Formula, Symmetry, Method, Result
Ti2Ta, "Cmcm, no. 63", PBEsol, volume of the unit cell (12 atoms) 204.8 Å³; volume per atom 17.06 Å³
Nb, Im-3m, SCAN, unit-cell volume 36.29 Å³; number of atoms in the cell 2
BaSrMn3F10, "C2/m, no. 12", PBE+U, unit-cell volume 896.4 Å³; number of atoms in the cell 60
CaCu3, R-3m, r2SCAN, "volume of the conventional unit cell (hexagonal axes, Z = 3) 217.2 Å³; volume per atom 18.10 Å³"